SrPd2GaP [I4mm] by SevenNet-l3i5 (machine-learned potential) -> cell volume V (Z = 2) 191.3 Å³
Th2Pd [I4/mcm] by DFT (r2SCAN) -> cell volume V 319.4 Å³, number of atoms in the cell 12
CaMgGeO4 [Pnma] by DFT (r2SCAN) -> unit cell volume 357.8 Å³, number of atoms in the cell 28, volume per atom 12.78 Å³
Zn4Zr3TiN8 [P3m1] by DFT (PBEsol) -> volume of the unit cell (16 atoms) 187.0 Å³
ordered HgS0.5Se0.5 [Pmn21] by DFT (PBEsol) -> cell volume V 217.8 Å³, number of atoms in the cell 8
aluminium sulfide (Al2S3) [P3m1] by rev-vdW-DF2 -> unit cell volume (5 atoms) 98.55 Å³
potassium triiodide (KI3) [Pnma] by r2SCAN+rVV10 -> cell volume (Z = 4) 650.1 Å³, volume per atom 40.63 Å³
Pd4Cu3Ge [I4/mmm] by DFT (PBEsol) -> cell volume (16 atoms) 213.2 Å³
AgBS2 [C2/c] by vdW-DF3-opt1 -> unit-cell volume (Z = 4) 297.4 Å³
TiCo [P-6m2] by DFT (LDA) -> volume of the unit cell 25.16 Å³, number of formula units Z 1
cristobalite-type PNO [I212121] by SCAN -> unit cell volume (Z = 4) 147.6 Å³
ordered CuCl0.25I0.75 [Cm] by GFN1-xTB (tight binding) -> conventional cell volume (16 atoms) 439.5 Å³, volume per atom 27.47 Å³